crystal	symmetry	system	theory	remark	result
1T-PtS2	P-3m1	+6.75% shear strain between [11-20] and [0001]	HSE06+D3	-	electron effective mass m* 0.31 m_e
Hf2InN	R-3m	-	r2SCAN	-	N(E) within ~0.2 eV of E_F 0.356 states/eV per atom; mean carrier speed at the Fermi energy 4.840 10⁵ m/s
Rb2NaAlSb2	No. 72	-	r2SCAN+rVV10 shifted to the HSE06 gap	-	calculated blueshift of the absorption onset from the bandgap 0.36 eV; threshold energy for direct absorption of 10 per micrometer 2.29 eV; direct absorption coefficient at 589 nm 2.6 per μm; ideal solar cell efficiency for a 0.5 μm thick absorber with direct absorption only 17.4 %
SrY2Rh9	No. 166	-	r2SCAN	-	L* value 85; colour parameter a* 0.00; b* coordinate in CIELAB colour space 5; metric chroma C*_ab 5
C10H6ClNO	No. 14	-	HSE06	-	calculated minimum vertical gap between the valence and conduction bands 3.33 eV; calculated band gap in the presence of spin-orbit coupling 3.30 eV
LaMgPt2Ge2	No. 164	-	r2SCAN	-	formation energy -1.0 eV atom⁻¹
Cu3Zn(OH)6Cl2	No. 166	-	r2SCAN	-	shortest O–H distance 0.98 Å; shortest Cu–O distance 1.98 Å; shortest H–Cl distance 2.10 Å; shortest Zn–O distance 2.11 Å
RbBaSbCl6	P312	-	PET-OMAD-S+D3(BJ) (machine-learned potential)	doubtful: it relaxed to a cell whose proportions differ from the given one's by over 8%	volume 34 Å³ per atom
C18H11ClN3O4Re	No. 2	-	r2SCAN+rVV10	-	5d orbital population per Re atom (occupied states) 5.8; band center ε_5d − E_VBM of occupied Re states -2.06 eV; 2p orbital population per C atom (occupied states) 2.6; band center ε_2p − E_VBM of occupied C states -5.14 eV; 2p orbital population per O atom (occupied states) 4.5; band center ε_2p − E_VBM of occupied O states -5.42 eV
Rb3GePSe7	No. 2	Br on the Se site (Br_{Se}), 2i site at (0.47, 0.48, 0.7)	HSE06	-	transition level ε(+/0) measured from the VBM 1.18 eV; transition level ε(+/0) measured down from the CBM 1.32 eV; transition level ε(0/−) measured from the VBM 1.28 eV; transition level ε(0/−) measured down from the CBM 1.22 eV
AuBi	No. 194	-	r2SCAN+rVV10	-	ε′(633 nm) -9.3; imaginary part of the dielectric function at 633 nm 10
ThAsS	No. 129	-	r2SCAN	-	partial DOS of Th 6d states at E_F per eV and Th atom 0.33; partial DOS of Th 5f states at E_F per eV and Th atom 0.35; partial DOS of As 4s states at E_F per eV and As atom 0.023; partial DOS of As 4p states at E_F per eV and As atom 0.23; partial DOS of S 3p states at E_F per eV and S atom 0.030
TaW2Mo(010) slab	No. 44	9.0 Å slab	PBEsol	-	WF 4.8 eV
CaP7	No. 14	-	r2SCAN shifted to the HSE06 gap	-	calculated blueshift of the absorption onset from the bandgap 0.36 eV; threshold energy for direct absorption of 10 per micrometer 2.40 eV; direct absorption coefficient at 589 nm 4.2 per μm; ideal solar cell efficiency for a 0.5 μm thick absorber with direct absorption only 18.6 %
ReAlGe	I4mm	at 600 K	r2SCAN	-	median free path of the heat carriers 26 nm; κ-weighted median phonon speed 3.0 km s⁻¹; median lifetime of heat-carrying phonons 8.6 ps
Pnma Rb2ZnCl4(001) on Pm-3m PbTiO3(110)	-	-	r2SCAN+rVV10	-	ideal work of separation (W_sep) 0.368 J/m2; shortest interatomic distance across the interface 2.71 Å; potential step due to the interface dipole -0.387 eV
Ca2Ag2In	No. 127	-	r2SCAN	-	formation energy -0.4 eV atom⁻¹
SnGeP4	No. 55	-	r2SCAN	-	volume 24 Å³ per atom
SrLu5Al5SiO18	No. 4	-	r2SCAN	-	volume 10 Å³ per atom
Sc4MgRh2Zn	R-3m	-	r2SCAN	-	mean interband ε″ (800–2500 nm) 28
RuPtGaAl	F-43m	-	N12	-	lowest Γ-point phonon frequency excluding acoustic modes (imaginary reported as negative) 142.3 cm^-1
Nb2S9	No. 2	electrons	HSE06+SOC	-	Seebeck coefficient α for a doping density of 1e+18/cm³ at 600 K -730 μV/K; Seebeck coefficient α for a doping density of 1e+19/cm³ at 600 K -532 μV/K; Seebeck coefficient α for a doping density of 1e+20/cm³ at 600 K -334 μV/K; Seebeck coefficient α for a doping density of 1e+21/cm³ at 600 K -140 μV/K
Ta14NbRh	Cmmm	-	r2SCAN	-	formation energy -0.1 eV atom⁻¹
Pt2Ag2Zn	No. 139	-	WC	-	N(E) within ~0.2 eV of E_F 0.304 states/eV per atom
I-42d CuInSe2 (110) with a P-4m2 Ga2AsP (112) [zincblende (110)] overlayer, coincidence cell 2	-	-	r2SCAN+rVV10	-	ideal work of adhesion 1.38 J/m2; shortest interatomic distance across the interface 2.23 Å; interface dipole barrier 0.00 eV
LaCrN2H	No. 123	-	r2SCAN	-	net magnetic moment μ 0.0 μ_B/atom
Ba2YO3F	No. 129	-	HSE06	-	calculated energy band gap 4.9 eV
Zn2Si	Fm-3m	+2% biaxial strain in the (001) plane, other dimensions held	PBEsol	-	lowest Γ-point phonon frequency excluding acoustic modes (imaginary reported as negative) 125.3 cm^-1
Mg2NiRh5B2	P4/mbm	(110) surface, ending in MgRh2 over B	r2SCAN	-	WF 4.5 eV
RbPbClF2	No. 63	-	r2SCAN	-	formation energy -2.4 eV atom⁻¹
Ba2IrPdIn4	No. 38	-	r2SCAN	-	shortest Ir–In distance 2.78 Å; shortest Pd–In distance 2.81 Å; shortest Ba–Ir distance 3.12 Å; shortest Ba–Pd distance 3.15 Å
CaFe2TeO6	No. 36	-	r2SCAN+U	-	volume 13 Å³ per atom